compound & method & remark & result \\
\hline
PtCoO₂(0001)/MgIn₂S₄(100) & r2SCAN+rVV10 with HSE06 band edges & this method failed a lab check: a barrier's change between two metals on one substrate & electron barrier 1.12 eV; hole barrier 1.61 eV \\
ScAs(100)/CaZrO₃(001) & r2SCAN+rVV10 with HSE06 band edges & this method failed a lab check: a barrier's change between two metals on one substrate & electron barrier 1.64 eV; hole barrier 3.99 eV \\
monolayer MoSi2N4 on Cd(0001) & r2SCAN+rVV10 with HSE06 band edges & this method failed a lab check: a barrier's change between two contacts, against spectra & electron barrier 0.065 eV; hole barrier 2.312 eV \\
Li(100)/Ge₂As₂Te₅(0001) & r2SCAN+rVV10 with HSE06 band edges & this method failed a lab check: a barrier's change between two metals on one substrate & electron barrier 0.10 eV; hole barrier 0.35 eV \\
LaZn₅(101̄0)/CuAlTe₂(001) & r2SCAN+rVV10 with HSE06 band edges & this method failed a lab check: a barrier's change between two metals on one substrate & electron barrier 1.49 eV; hole barrier 0.62 eV \\
HfRh₃ in contact with Ge(100) & r2SCAN with HSE06 band edges & this method failed its lab check & electron barrier 0.61 eV; hole barrier 0.04 eV \\
Pd(100)/WO₃(001) & r2SCAN+rVV10 with HSE06 band edges & this method failed a lab check: a barrier's change between two metals on one substrate & electron barrier -0.34 eV; hole barrier 2.01 eV \\
La₂BiO₂(103)/GaAs(110) & r2SCAN+rVV10 with HSE06 band edges & this method failed a lab check: a barrier's change between two metals on one substrate & electron barrier 0.786 eV; hole barrier 0.520 eV \\
Ir(001) bonded to CaCO₃(101̄4) (calcite structure) & r2SCAN+rVV10 with HSE06 band edges & - & electron barrier 4.43 eV \\
Cu₃Au(100)/WO₃(001) & r2SCAN+rVV10 with HSE06 band edges & this method failed a lab check: a barrier's change between two metals on one substrate & electron barrier -0.82 eV; hole barrier 2.49 eV \\
amorphous La0.8Sc0.2O1.5 on 4H-SiC & r2SCAN with hybrid band edges & a learned potential made the glass; this method failed a lab check: barrier for electrons & electron barrier 0.278 eV \\
CoSb in contact with Si(110) & r2SCAN with HSE06 band edges & this method failed its lab check & electron barrier 0.55 eV; hole barrier 0.57 eV \\
AuAl2 on InGaP2(001) & r2SCAN with HSE06 band edges & this method failed a lab check: a barrier's change between two contacts on one III–V crystal; this method failed a lab check: a barrier's change between two nitrides or other such compounds on Si or Ge & electron barrier 0.79 eV; hole barrier 0.95 eV \\
Rh in contact with H-terminated diamond(100) & r2SCAN with HSE06 band edges & this method failed its lab check & electron barrier 4.69 eV; hole barrier 0.61 eV \\
Ir(001) bonded to SnO₂(101) (rutile structure) & r2SCAN+rVV10 with HSE06 band edges & - & electron barrier 0.407 eV \\
Mo(110) bonded to Al₂O₃(011̄2) (corundum structure) & r2SCAN+rVV10 with HSE06 band edges & - & electron barrier 3.68 eV \\